compound & symmetry & method & result \\
\hline
PdNiGe$_2$ & Pmn2$_1$ & GGA-PBEsol & conventional cell volume (Z = 2) 116.4 Å³; volume per atom 14.55 Å³ \\
BaCu$_3$Ga$_5$ & P2$_1$/m & r²SCAN & cell volume (Z = 8) 1269 Å³ \\
Al6N5P & P3m1 & PBE+D3 & volume of the unit cell (Z = 1) 141.3 Å³ \\
Sb$_4$O$_6$I & C2/m & r2SCAN+rVV10 & unit cell volume (Z = 4) 808.3 Å³; volume per atom 18.37 Å³ \\